DFT results

In3GaN4 (P-43m, #215) by LDA -> volume 14 Å³/atom
CaScPt2Ga4 (Amm2, #38) by r2SCAN -> plasma frequency 4.67 eV, rms Fermi velocity 5.85 ×10⁵ m/s, resistivity times mean free path 14.1 ×10⁻¹⁶ Ω m², lowest plasma frequency 4.09 eV, highest plasma frequency 5.48 eV, resistivity times mean free path along best axis 10.5 ×10⁻¹⁶ Ω m²
Pa2W3Si4 (P2_1/c, #14) by r2SCAN -> bulk modulus 196 GPa
2H-AlN, Si_Al-Y_Al by HSE06 -> binding energy (positive if they attract) (Si_Al(+1) + Y_Al(0) → Si_Al–Y_Al(+1)) 0.13 eV, binding energy (positive if they attract) (Si_Al(+1) + Y_Al(0) + e⁻ → Si_Al–Y_Al(0)) 0.49 eV, binding energy (positive if they attract) (Si_Al(-1) + Y_Al(0) → Si_Al–Y_Al(-1)) 0.59 eV
Na2Ti3Cl8 (C2/m, #12) by r2SCAN+U -> rms displacement along one axis at 298 K (Na) 0.161 Å, rms displacement along one axis at 298 K (Ti) 0.124 Å, rms displacement along one axis at 298 K (Cl) 0.136 Å
BaZn2O3 (Immm, #71) by SevenNet-0 (machine-learned potential) (remark: without LO-TO splitting) -> highest zone-center phonon 505 cm-1
KAlF4 (P2_1/m, #11), evaluated at temperature T = 300 K by r2SCAN -> cubic forces at classical thermal displacements percent of harmonic 17, four phonon percent of heat carrying phonons scattering 15, tunnelling percent of conductivity 20
tetragonal Pt2Si by r2SCAN -> formation energy -0.8 eV/atom [experimental value: formation enthalpy = -213 kJ/mol (298 K)]
SrLaFeTiO6 (F-43m, #216) by r2SCAN+SOC -> magnetic anisotropy constant -0.071 MJ/m³, magnetic anisotropy energy -0.053 meV per magnetic atom
Hf3Rh2CuAl3 (P-62m, #189) by r2SCAN -> bulk modulus 160 GPa
Sm2Zn(SO4)2(TeO3)2 (P-1, #2) by r2SCAN -> formation energy -2.1 eV/atom
CsRbSnS3 (C2/m) by r2SCAN+rVV10 shifted to the HSE06 gap -> onset of direct absorption at 1 per μm 3.62 eV, computed onset above band gap 0.14 eV, onset of direct absorption at 10 per μm 4.03 eV, direct absorption at 589 nm 0.00 per μm, efficiency of an ideal solar cell 0.5 μm thick by direct absorption 0.8 %
Rb3CeF7 (Cm) by r2SCAN -> mean Bader charge (Rb) 0.91 e, mean Bader charge (Ce) 2.63 e, mean Bader charge (F) -0.77 e
YRh3B2 (P6/mmm, #191) by r2SCAN -> rms displacement at 298 K (Y, c) 0.063 Å, rms displacement at 298 K (Y, perpendicular to c) 0.096 Å, rms displacement at 298 K (Rh, c) 0.094 Å, rms displacement at 298 K (Rh, perpendicular to c) 0.062 Å, rms displacement at 298 K (B, c) 0.074 Å, rms displacement at 298 K (B, perpendicular to c) 0.093 Å
K2ZnPH (P2_1/m, #11) by r2SCAN -> mean Bader charge (K) 0.77 e, mean Bader charge (Zn) 0.43 e, mean Bader charge (P) -1.39 e, mean Bader charge (H) -0.59 e
ilmenite CdSnO3 (R-3, #148), +2% uniaxial deformation along [11-20] by DD-RSH-CAM -> computed smallest direct gap 3.988 eV [experimental value: unstrained CdSnO3 (ilmenite, R-3): band gap = 3.07 eV]